Computed values

CdVO3Cl in Pnma by r2SCAN+rVV10 -> conventional cell volume 355.9 Å³, number of atoms in the cell 24, volume per atom 14.83 Å³